formula & space group & system & functional & remark & result \\
\hline
trigonal BiInIrO6 & P-31c & at 600 K & r²SCAN & - & lattice thermal conductivity κ_L 1.2 W m⁻¹ K⁻¹; lattice thermal conductivity without isotope scattering 1.2 W m⁻¹ K⁻¹; lattice thermal conductivity of a polycrystal with 100 nm grains 1.1 W m⁻¹ K⁻¹; lattice thermal diffusivity (D_lat) 0.40 mm²/s; isochoric heat capacity Cv 2.90 MJ/(m³ K); heat-capacity-weighted anharmonic phonon linewidth as a percentage of frequency 7.6 \\
tetragonal Ni5AlSe2 & I4/mmm & - & revTPSS & - & electronic density of states near the Fermi level (within about 0.4 eV) 0.536 states/eV per atom \\
InP/In0.3125Al0.6875As on In0.3125Al0.6875As(001) & - & - & HSE06+SOC & - & conduction band offset ΔE_c (positive if lower in InP) 0.527 eV; valence band offset ΔE_v (positive if lower in In0.3125Al0.6875As) -0.056 eV; calculated bandgap of InP 1.412 eV; calculated bandgap of In0.3125Al0.6875As 1.883 eV \\
β-TeO3 & - & -1.6% uniaxial strain along [0001] & r²SCAN & - & strain energy per atom 2.036 meV per atom; longitudinal stress in uniaxial tension (+) or compression (−) -3.420 GPa \\
tetragonal SrCa2LaPt & P4/mmm & - & r²SCAN & - & partial DOS of Sr 4d states at E_F per eV and Sr atom 0.67; partial DOS of Ca 3d states at E_F per eV and Ca atom 0.30; partial DOS of La 5d states at E_F per eV and La atom 0.78; partial DOS of La 4f states at E_F per eV and La atom 0.087; partial DOS of Pt 5d states at E_F per eV and Pt atom 0.071 \\
YPt4In & F-43m & - & r²SCAN & - & electric field gradient (EFG) V_zz at yttrium nuclei 0.00 ×10²¹ V/m²; electric field gradient (EFG) V_zz at indium nuclei 0.00 ×10²¹ V/m² \\
monoclinic La8AuIn2 & C2/m & - & r²SCAN & - & Im ε_inter at ħω = 0.5 eV 82; Im ε_inter at ħω = 0.75 eV 57; Im ε_inter at ħω = 1 eV 42; Im ε_inter at ħω = 1.25 eV 37; Im ε_inter at ħω = 1.5 eV 35; Im ε_inter at ħω = 2 eV 23 \\
rhombohedral In11S16 & R-3m & - & GGA-PBEsol & - & formation enthalpy -0.6 eV atom⁻¹ \\
ZnAlGaSe4 & I-4 & - & GGA-PBEsol & - & m_e* 0.16 m₀ \\
monoclinic ordered K3AuI0.5Br1.5 & C2 & - & GGA-PBEsol & doubtful & hole effective mass (harmonic mean over directions) 3.311 m₀ \\
tetragonal BiSeO & I4/mmm & - & SCAN+rVV10 & doubtful & hole effective mass (harmonic mean over directions) 0.609 m₀ \\
trigonal In2Ti3N4 & P-3m1 & - & LDA & - & volumetric mass density 6.46 g/cm³; signed distance to the hull of all other phases (positive above) 77 meV per atom; DOS at E_F 0.33 per eV per atom \\